Simulation summary

At the r²SCAN level, tetragonal Ti-Al compound Ti₃Al₅ in I4/mmm, No. 139 shows an orbital-resolved DOS at E_F for Ti 3d (eV⁻¹ per Ti atom) of 1.06 and an orbital-resolved DOS at E_F for Al 3p (eV⁻¹ per Al atom) of 0.15. According to r²SCAN, Ti12Nb6Ir in R-3 has an orbital-resolved DOS at E_F for Ti 3d (eV⁻¹ per Ti atom) of 0.76, an orbital-resolved DOS at E_F for Nb 4d (eV⁻¹ per Nb atom) of 0.55 and an orbital-resolved DOS at E_F for Ir 5d (eV⁻¹ per Ir atom) of 0.25. According to r²SCAN, trigonal Mg-Ag-Zn-Ga compound MgAg₂ZnGa in P3m1, No. 156 has an orbital-resolved DOS at E_F for Ag 4d (eV⁻¹ per Ag atom) of 0.037, an orbital-resolved DOS at E_F for Zn 3d (eV⁻¹ per Zn atom) of 0.006, an orbital-resolved DOS at E_F for Ga 4s (eV⁻¹ per Ga atom) of 0.046 and an orbital-resolved DOS at E_F for Ga 4p (eV⁻¹ per Ga atom) of 0.55. At the r²SCAN level, orthorhombic Hf-Ti-Ni compound Hf₂TiNi₃ in Pmmn, No. 59 shows an orbital-resolved DOS at E_F for Hf 5d (eV⁻¹ per Hf atom) of 0.73, an orbital-resolved DOS at E_F for Ti 3d (eV⁻¹ per Ti atom) of 0.81 and an orbital-resolved DOS at E_F for Ni 3d (eV⁻¹ per Ni atom) of 0.32. According to r²SCAN, orthorhombic Hf-Au-Zn compound HfAuZn₃ in Pnma, No. 62 has an orbital-resolved DOS at E_F for Hf 5d (eV⁻¹ per Hf atom) of 1.05, an orbital-resolved DOS at E_F for Au 5d (eV⁻¹ per Au atom) of 0.055 and an orbital-resolved DOS at E_F for Zn 3d (eV⁻¹ per Zn atom) of 0.009. At the r²SCAN level, cubic V-W-Cr-Mn compound VWCrMn in F4̄3m, No. 216 shows an orbital-resolved DOS at E_F for V 3d (eV⁻¹ per V atom) of 0.36, an orbital-resolved DOS at E_F for W 5d (eV⁻¹ per W atom) of 0.25, an orbital-resolved DOS at E_F for Cr 3d (eV⁻¹ per Cr atom) of 0.33 and an orbital-resolved DOS at E_F for Mn 3d (eV⁻¹ per Mn atom) of 0.30. At the r²SCAN level, monoclinic Pd-Ag-Bi compound Pd₃AgBi in P2₁/m, No. 11 shows an orbital-resolved DOS at E_F for Pd 4d (eV⁻¹ per Pd atom) of 0.34, an orbital-resolved DOS at E_F for Ag 4d (eV⁻¹ per Ag atom) of 0.053, an orbital-resolved DOS at E_F for Bi 6s (eV⁻¹ per Bi atom) of 0.095 and an orbital-resolved DOS at E_F for Bi 6p (eV⁻¹ per Bi atom) of 0.50. At the r²SCAN level, tetragonal silver hafnium fluoride Ag₄HfF₁₀ in I4/m, No. 87 shows an orbital-resolved DOS at E_F for Ag 4d (eV⁻¹ per Ag atom) of 0.98, an orbital-resolved DOS at E_F for Hf 5d (eV⁻¹ per Hf atom) of 0.026 and an orbital-resolved DOS at E_F for F 2p (eV⁻¹ per F atom) of 0.17.